Within r2SCAN, a single germanium impurity atom in eta-Sn4Au (Ccce, #68) (remark: it replaces Sn) is found to have a solution energy at the solubility limit of 0.41 eV and a solute misfit volume of -6.9 Å³ per solute atom. A dilute Mn solute in CaAuIn2 (Cmcm) was studied in r2SCAN (remark: it replaces In), where its solution energy at the solubility limit equals 0.49 eV, its solute misfit volume equals -3.9 Å³ per solute atom and its magnetic moment of the solute atom equals 4.3 μB. Within r2SCAN, a dilute Cu solute in CeRhAl (Pnma) (remark: it replaces Rh) is found to have a solution energy at the solubility limit of -0.05 eV and a solute misfit volume of 0.7 Å³ per solute atom. A single cobalt impurity atom in AlMnFe2 (I4mm, #107) was studied in r2SCAN (remark: it replaces Fe), where its solution energy at the solubility limit equals 0.40 eV, its solute misfit volume equals -1.0 Å³ per solute atom and its magnetic moment of the solute atom equals 1.6 μB. A single copper impurity atom in rock salt VN was studied in r2SCAN (remark: it replaces V), where its solution energy at the solubility limit equals 2.17 eV and its solute misfit volume equals -0.4 Å³ per solute atom. Dilute carbon at the nitrogen position (C_N) in H-phase AlTi2N was studied in r2SCAN, where its solution energy at the solubility limit equals -0.14 eV and its solute misfit volume equals 2.4 Å³ per solute atom. A single arsenic impurity atom in L12 PtNi3 was studied in r2SCAN (remark: it replaces Pt), where its solution energy at the solubility limit equals 0.27 eV and its solute misfit volume equals -1.0 Å³ per solute atom. Within r2SCAN, a single aluminum impurity atom in V3TiN4 (Pm-3m, #221) (remark: it replaces V) is found to have a solution energy at the solubility limit of 0.38 eV and a solute misfit volume of -1.5 Å³ per solute atom.